First-principles data

Calculations on GdLaPd2Sb4 (P4mm, #99) with MACE-MPA-0 (machine-learned potential) yield a unit cell volume of 201.3 Å³ and a number of atoms in the cell of 8.